When half-Heusler ScPtSb (start: r²SCAN) is calculated with G0W0 from r2SCAN, the G0W0-corrected r2SCAN minimum direct band gap is 1.02 eV and the minimum direct gap minus fundamental gap from G0W0 on top of r2SCAN is 0.23 eV.
We ran G0W0 from r2SCAN on SnSi7 (space group P63mc) (start: r²SCAN) and found that its G0W0-corrected r2SCAN minimum direct band gap is 0.70 eV and its minimum direct gap minus fundamental gap from G0W0 on top of r2SCAN is 0.00 eV.